DFT results

Zr2Ru5GeSi2 (space group #127) was studied in r2SCAN, where its partial DOS of Zr 4d states at EF per eV and Zr atom equals 0.46, its partial DOS of Ru 4d states at EF per eV and Ru atom equals 0.26, its partial DOS of Ge 4s states at EF per eV and Ge atom equals 0.006, its partial DOS of Ge 4p states at EF per eV and Ge atom equals 0.043 and its partial DOS of Si 3p states at EF per eV and Si atom equals 0.077.
Within r2SCAN, LiHgNpO5 (space group C2/c) is found to have a shear modulus of 19.8 GPa, a Young's modulus of 53.0 GPa, a Poisson's ratio of 0.34, a calculated density of 7.34 g/cc, a K of 50.8 GPa and a universal anisotropy factor AU of 1.9.
Sc4Rh2PtZn (space group R-3m) was studied in r2SCAN, where its density of electronic states at εF equals 0.46 per eV per atom.
a film of InN(10-10) [P6_3mc] on NdN(100) [Fm-3m] was studied in r2SCAN+rVV10, where its W_sep equals 1.52 J m-2, its shortest interatomic distance across the interface equals 2.29 Å and its potential step due to the interface dipole equals 1.40 eV.
the rhodium hafnium germanide Rh2HfGe (space group #63) was studied in r2SCAN, where its nearest-neighbour Rh–Ge distance equals 2.52 Å and its nearest-neighbour Rh–Hf distance equals 2.78 Å.
Within r2SCAN with HSE06 band edges, V_Ag in chalcopyrite silver thiogallate (growth conditions giving the lowest defect formation energy) is found to have a formation energy in the +1 charge state with the Fermi level at the valence band maximum of 1.45 eV, a formation energy in the 0 charge state with the Fermi level at the valence band maximum of 1.03 eV and a formation energy in the -1 charge state with the Fermi level at the valence band maximum of 1.14 eV.
Cd3ZnO4 (space group P-43m) was studied in HSE06 + SOC, where its undoped conductivity σ divided by scattering time τ at 900 K equals 0.0065 ×10¹⁸ per Ω m s.
the sodium dysprosium chloride Na3DyCl6 (space group #14) was studied in r2SCAN+rVV10, where its shear modulus equals 12.0 GPa, its Young's modulus equals 31.0 GPa, its Poisson's ratio equals 0.29, its calculated density equals 3.04 g/cc, its K equals 24.6 GPa and its universal anisotropy factor AU equals 0.44.
a (100)-oriented Ba3Bi2(PO4)4 surface (space group #15) (Ba-terminated, with O beneath, from the bulk band edges) was studied in HSE06, where its VBM depth below vacuum equals 6.71 eV.
Within HSE06, Ag26W7O34 (space group P2) is found to have a formation energy of -0.92 eV per atom.
the potassium iridium oxide K4IrO5 (space group #79) was studied in r2SCAN, where its magnetic moment per atom equals 0.00 μB/atom.
Within r2SCAN+rVV10, the thallium mercury chloride Tl2HgCl4 (space group #55) is found to have a hole mass along the a-axis of 1.3 m_e, an effective mass of holes in the b direction of 1.3 m_e and a hole effective mass along c of 1.4 m_e.